Simulation summary

Sr2AlSbO6 [Fm-3m, cubic] by DFT (r2SCAN) -> V/N 12 Å³ per atom
Ag2PtCuAl2 [C2, monoclinic] by DFT (r2SCAN) -> electronic DOS in a window of about ±0.2 eV centered on the Fermi energy 0.335 states/eV per atom
Nb5Ga3 [I4/mcm, tetragonal] by DFT (r2SCAN) -> elastic stiffness constant C11 339 GPa, elastic stiffness constant C12 96.5 GPa, elastic stiffness constant C13 104 GPa, elastic stiffness constant C33 298 GPa, elastic stiffness constant C44 56.3 GPa, elastic stiffness constant C66 109 GPa
Ba5Sn2 [Ibam, orthorhombic] by DFT (r2SCAN) -> EFG tensor eigenvalue Vzz for Sn -2.94 ×10²¹ V/m², electric field gradient asymmetry η at the tin nucleus 0.02
GeTe [Pnma, orthorhombic], for T = 300 K by r2SCAN+rVV10 -> lattice thermal conductivity κL 3.2 W/m·K, isotopically pure κph 3.4 W/m·K, phonon thermal conductivity for a grain size of 100 nm 2.5 W/m·K, lattice thermal diffusivity 2.3 mm²/s, ρc_v 1.42 MJ/(m³ K), heat-capacity-weighted relative anharmonic linewidth (% of phonon frequency) 1.1 [measured: GeTe (rhombohedral, R3m): thermal conductivity = 8 W/(m K) (300 K, total, p-type with high carrier concentration)]
Ti2PdPt5 [Pbam, orthorhombic] by DFT (r2SCAN) -> DOS(EF) (with SOC) 0.21 per eV per atom
SmCrS3 [Pnma], at 300 K by DFT (r2SCAN) -> phonon frequency below which 50% of the heat is carried 59 cm⁻¹, phonon frequency below which 90% of the heat is carried 191 cm⁻¹
Ba4LaRu3O12 [C2/m, monoclinic] by HSE03 -> largest on-site spin moment 1.640 Bohr magnetons
laurionite-type Pb(OH)I by DFT (r2SCAN) -> energy above hull (E_hull) 0.0 meV/atom, E_coh per atom 3.36 eV/atom, mass density 6.59 g/cm³, heat of formation with spin-orbit effects included -0.971 eV/atom [measured: density = 6.827 g/cm³ (iodolaurionite, single crystal, 288 K, specific gravity)]
Chevrel-phase ThMo6S8 by DFT (r2SCAN) -> V/N 18 Å³ per atom
CdMn2TiO6 [R3, rhombohedral] by r2SCAN+U -> Nv at room temperature 1.6e+20 per cm³, ΔE to next VB (same spin) 0.34 eV, energy distance to the opposite-spin VBM 1.47 eV
Ag2CuMnCl6 [R3] by r2SCAN+U+rVV10 -> on-site magnetic moment m_Cu -0.29 Bohr magnetons, on-site magnetic moment m_Mn 4.38 Bohr magnetons